Compound & Space group & Method & Remark & Formation energy per atom [eV per atom] & experimental value \\
\hline
Mo3Al2GaSb3 (molybdenum aluminum gallium antimonide) & Fmm2, #42 & SG4 & - & -0.20 & - \\
Ca2RuN2 (calcium ruthenium nitride) & I4/mmm, #139 & SCAN & - & -0.73 & - \\
HfZr8Os3B12 (hafnium zirconium osmium boride) & Pmm2, #25 & r²SCAN & - & -0.91 & - \\
Mg6Bi3As & P-3m1 & r²SCAN & - & -0.40 & - \\
NaAgSnBr4 (sodium silver tin bromide) & Imma, #74 & r2SCAN+rVV10 & - & -0.95 & - \\
La2O18Te6W & P3c1, #158 & r2SCAN+rVV10 & - & -1.88 & - \\
Mo2S7SeTa2 & P3m1, #156 & DFT-LDA & doubtful: it includes the strain energy of another functional's geometry & -1.09 & - \\
TlGdW2O8 (thallium gadolinium tungsten oxide) & C2/c, #15 & r2SCAN+U & - & -2.52 & - \\
jacobsite (Fe2MnO4) & - & r²SCAN & - & -1.79 & formation enthalpy = -293.5 kcal/mol (spinel, 298 K, galvanic cell EMF) \\
Ca2Cu6P5 (calcium copper phosphide) & I4/mmm, #139 & r²SCAN & - & -0.55 & - \\
Ca4ZnFe3Si8O24 & P2 & r2SCAN+U & - & -2.94 & - \\
cryolite-type Na3CuF6 & P21/c & r2SCAN+rVV10 & - & -2.56 & - \\
SrCa4Ag5 & P4/mmm & PET-OMat-S (machine-learned potential) & - & -0.31 & - \\
Cs2MgPd3F12 (cesium magnesium palladium fluoride) & R-3m, #166 & r²SCAN & - & -2.26 & - \\
Ba2Pd4SnSb3 & P-4m2 & r²SCAN & - & -0.85 & - \\
Al3Bi2InSb2 & Fmm2, #42 & DFT-LDA & doubtful: it includes the strain energy of another functional's geometry & -0.02 & - \\
chalcopyrite AgAlSe2 & I-42d, #122 & SCAN & - & -0.71 & - \\
Hf4TiC2N3 & Immm & DFT-LDA & doubtful: it includes the strain energy of another functional's geometry & -1.87 & - \\
Mn3As (manganese arsenide) & Cmcm, #63 & r²SCAN & - & -0.28 & - \\
SrRuIrO6 & P312 & optB88-vdW & - & -1.69 & - \\
WRu5Si4 (tungsten ruthenium silicide) & P4/mmm, #123 & MACE-MPA-0 (machine-learned potential) & - & -0.53 & - \\
Ca-Y-Sn compound CaYSn6 & P4/mmm, #123 & r²SCAN & - & -0.39 & - \\
Co-Ni compound CoNi4 & R-3m, #166 & r²SCAN & - & 0.00 & - \\
BaBiLiSSe2 & Cmcm, #63 & GGA-PBEsol & - & -1.22 & - \\